Computed values

Task: estimate the r2SCAN result for LuCuOS [P4/nmm] (at 5 GPa).
Answer: lowest optical phonon at the zone centre (negative if imaginary) 55.64 cm⁻¹, mean electronic relative permittivity 6.734 and long-wavelength refractive index (mean over directions) 2.595

Task: estimate the r2SCAN result for a (100) slab of ZnCd4S4Te [I-4m2] (8.3 Å thick film).
Answer: surface ionization energy 5.4 eV

Task: estimate the HSE06 result for Ca2TeS [P63/mmc].
Answer: calculated band gap 2.1 eV

Q: What does HSE06 give for hexagonal gallium monophosphide (sheared by +4.5% between the [1-100] and [0001] axes)?
A: The electron effective mass is 0.29 electron masses.
Experiment gives GaP (F-43m) an electron mass of 0.25 m_e (n-type, cyclotron mass, B along [100], pulsed-field cyclotron resonance).

Task: estimate the PBEsol result for V3C2 [R-3c].
Answer: formation energy -0.6 eV per atom

Task: estimate the r2SCAN+rVV10 result for Mo (110) on a polar orthorhombic hafnia-structured HfO2 (110) substrate.
Answer: spacing 1.76 Å

Task: estimate the r2SCAN result for IrRuMgSi [F-43m].
Answer: elastic constant (C11) 417 GPa, elastic constant (C12) 133 GPa and elastic constant (C44) 96.7 GPa

Q: What does r2SCAN give for a (123) slab of Mg7Ba6F26 [Immm] (terminated by half a layer of F over F, 2 F, F, half a layer of F and MgF5)?
A: The outer atoms move out from slab middle (F) is -0.69 Å.

Q: What does r2SCAN+rVV10 give for Fm-3m BaO(100) on P-3m1 Sm2O2S(01-11)?
A: The work of separation is 0.830 J/m², the shortest distance across is 2.32 Å and the interface dipole is -2.31 eV.

Task: estimate the r2SCAN result for Cu2Y2Ca [P4/mbm].
Answer: states at the Fermi level 1.11 per eV per atom

Q: What does r2SCAN give for Ti2VCu [P4/mmm]?
A: The interband ε2 (0.5 eV) is 77, the interband ε2 (0.75 eV) is 48, the interband ε2 (1 eV) is 28, the interband ε2 (1.25 eV) is 21, the interband ε2 (1.5 eV) is 22 and the interband ε2 (2 eV) is 20.

Q: What does r2SCAN with HSE06 band edges give for interstitial oxygen in SrGeTeO6 [P312] (at the chemical potential limit most favorable to the defect)?
A: The formation energy with Fermi level at valence band top (charge -2) is 11.35 eV.